Computed values

| compound | space group | system | functional | result |
|---|---|---|---|---|
| monoclinic Cs2NbBr4F2 | C2/m | - | r²SCAN+rVV10 | quadrupole coupling size (Nb) 42.1 MHz; highest NQR line (Nb) 7.00 MHz; field gradient Vzz (F) 1.66 ×10²¹ V/m²; field gradient's asymmetry (F) 0.24 |
| VCr3Ni3 | P21/m | - | r2SCAN | largest atomic moment 2.55 μB; magnetisation 0.00 T; size of the spin polarisation at Fermi level 0.00 % |
| orthorhombic YMgInAl | Pmmm | - | r2SCAN | width of hyperbolic range 0.00 eV; mean interband ε2 from 800 to 2500 nm 21 |
| Al2MoO6 | P42/mnm | - | r2SCAN | mean phonon frequency (Al) 389 cm-1; mean phonon frequency (Mo) 266 cm-1; mean phonon frequency (O) 495 cm-1 |
| trigonal CaLaAgF6 | P3 | temperature: 300 | self-consistent phonons (a learned potential corrected by r²SCAN, on DFT's structure as the potential relaxed it when warm) | lowest static frequency in the superlattice at 300 K by SCPH in a potential corrected to r2SCAN 2 cm⁻¹; static frequency of the softest mode that doubles the cell at 300 K by SCPH in a potential corrected to r2SCAN 6 cm⁻¹; static frequency of the lowest optical mode at Γ at 300 K by SCPH in a potential corrected to r2SCAN 2 cm⁻¹; static frequency of the lowest optical mode at Γ, if it's polar, at 300 K by SCPH in a potential corrected to r2SCAN 2 cm⁻¹; anharmonicity σ, with zero-point motion, at 300 K by SCPH in a potential corrected to r2SCAN 0.32; volume at 300 K by SCPH in a potential corrected to r2SCAN 14.01 Å³ per atom |
| Y8RhPt5 | I-4 | - | r2SCAN | states at Fermi level with spin-orbit coupling 0.47 per eV per atom; cohesive energy with spin-orbit coupling 5.62 eV/atom |
| triclinic ZnTaO3F | P-1 | Eu atom occupying a Zn lattice site (EuZn) | r²SCAN with HSE06 band edges | emission width at 300 K (hole capture at charge 0) 0.58 eV |
| rhombohedral Ag3Fe3Al2O3F12 | R32 | - | HSE06 | theoretical band gap 2.9 eV |
| monoclinic Rb2Sn3Br8 | C2/m | - | r²SCAN+rVV10 shifted to the HSE06 gap | onset of direct absorption at 1 per μm 3.51 eV; theoretical onset above band gap 0.24 eV; onset of direct absorption at 10 per μm 3.89 eV; direct absorption at 589 nm 0.00 per μm; efficiency of an ideal solar cell 0.5 μm thick by direct absorption 1.3 % |
| rhombohedral CaRuPb2O6 | R-3 | +3% uniaxial strain along [1-100] | r²SCAN+rVV10 | net moment 0.2 μB/atom |
| tetragonal TlSr2MnO5 | P4/mmm | - | r²SCAN+U | electron mass (in the ab plane) 0.97 m_e; electron mass (along c) 0.33 m_e |
| monoclinic C3H4Cl2CuN2S | P2_1/c | - | r²SCAN+rVV10 | field gradient Vzz (Cu) -11.2 ×10²¹ V/m²; field gradient's asymmetry (Cu) 0.11; quadrupole coupling size (Cu) 59.7 MHz; highest NQR line (Cu) 29.9 MHz; field gradient Vzz (S) 15.0 ×10²¹ V/m²; field gradient's asymmetry (S) 0.27 |